When rhombohedral Hf2BiTlO6 [R3] is calculated with r²SCANh, the theoretical lowest direct bandgap is 3.38 eV, the crystallographic density Dx is 9.93 g/cm³ and the energy above the lowest-energy combination of other phases is 77 meV atom⁻¹.
When rhombohedral MgNaCl3 [R-3] is calculated with r²SCAN0, the mean atomic volume is 22.6 Å³ per atom.
We ran a learned potential, which relaxed it where DFT didn't on trigonal Al3Ca2SiH2 [P3m1] and found that its MLIP equilibrium volume V0 is 17.64 Å³ per atom, its energy of formation from structural optimisation using only a machine-learning force field is -0.247 eV/atom and its MLIP hull distance at the MLIP-optimized geometry is 156 meV atom⁻¹.
We ran r²SCAN+rVV10 on SrMgScF7 [Cmc21] and found that its mean atomic volume is 14.1 Å³ per atom.
When monoclinic FeMgLiF6 [Pc] is calculated with r²SCAN+U, the net magnetic moment μ is 0.00 Bohr magnetons per atom.
When trigonal GaYScN3 [P3m1] is calculated with DFT (r2SCAN), the formation energy is -1.37 eV/atom.
We ran DFT (r2SCAN) on tetragonal PbZn4Li5 [I41/a] and found that its mean atomic volume is 15.6 Å³ per atom.
When graphite (C) [P63/mmc] (+1.5% shear strain between [1-100] and [11-20]) is calculated with rev-vdW-DF2, the mean nearest-neighbour distance is 1.417 Å, the shortest C–neighbor distance in the first coordination shell is 1.417 Å and the longest C bond length in the first coordination shell is 1.430 Å.
When ZrNi2Al [Fm-3m] is calculated with DFT (r2SCAN), the mean atomic volume is 14.1 Å³ per atom.
When hexagonal AlV4GeC2 [P-6m2] is calculated with linear response in PBEsol, the λe-ph is 0.21.
We ran hybrid DFT (HSE06) on monoclinic Te3O8 [C2] and found that its theoretical VBM–CBM gap is 3.17 eV.
We ran DFT (PBE) on monoclinic AgSeS8 [C2] and found that its net magnetic moment μ is 0.00 Bohr magnetons per atom.
When 2H-SnS2 [P-3m1] (+0.8% biaxial strain in the (0001) plane) is calculated with HSE06@PBE, the theoretical minimum vertical band gap is 2.343 eV. When unstrained SnS2 (CdI2 type, P-3m1) is measured, the smallest direct gap is 2.88 eV (single crystal, forbidden direct transitions, optical absorption).
We ran rigid-ion Morse (force field) on normal spinel Al2MgO4 (-3% uniaxial strain parallel to [001]) and found that its strain energy per atom is 3.050 meV atom⁻¹ and its stress along the uniaxial loading direction (positive for tension) is -3.304 GPa.
We ran DFT (r2SCAN) on orthorhombic SbAsCl2F6 [Pmmn] and found that its high-frequency dielectric constant is 2.45.
We ran DFT (r2SCAN) on tetragonal VK3O4 [I-42m] and found that its VB1–VB2 splitting at the VBM is 0.17 eV, its minimum energy separation to the next conduction band for states near the CBM is 0.19 eV and its minimum VB1–VB2 splitting over states near the VBM is 0.00 eV.